Within r2SCAN, cubic V6GeSi in Pm-3 is found to have an ωp of 3.35 eV, a Fermi velocity vF (rms) of 2.27 ×10⁵ m/s, an interconnect figure of merit ρλ of 10.8 ×10⁻¹⁶ Ω m² and a spin polarization P of the electric current of -22 %.
BaMgZn3 in P42/mmc was studied in r2SCAN, where its ωp equals 4.45 eV, its Fermi velocity vF (rms) equals 5.51 ×10⁵ m/s, its interconnect figure of merit ρλ equals 15.2 ×10⁻¹⁶ Ω m², its minimum plasma frequency equals 4.29 eV, its maximum Drude plasma frequency equals 4.52 eV and its figure of merit ρλ along the optimal transport axis equals 14.1 ×10⁻¹⁶ Ω m².